Calculated properties

- BaHgTiSe4 [I-4, no. 82]: r2SCAN total magnetic moment per formula unit 0.00 μB
- MgAuGa [P-62m, no. 189]: r²SCAN+rVV10 magnetic moment 0.00 μB per formula unit